First-principles data

According to DFT (r2SCAN), CaI₃Rb in Pnma has a conventional cell volume of 875.6 Å³ and a number of atoms in the cell of 20. According to EAM (force field), Ag₄AlAu₅ in P4/mmm (remark: doubtful: it relaxed to a cell whose proportions differ from the given one's by over 8%) has a conventional cell volume (10 atoms) of 167.7 Å³. According to MACE-MPA-0 (machine-learned potential), CoCu₃Mo₄Nb₄Ti₄ in P-43m has a conventional cell volume (16 atoms) of 246.9 Å³. According to MACE-MPA-0 (machine-learned potential), ordered In₀.₅Al₀.₅P₀.₂₅Sb₀.₇₅ in Pmm2 has a conventional cell volume (8 atoms) of 240.7 Å³ and a volume per atom of 30.08 Å³.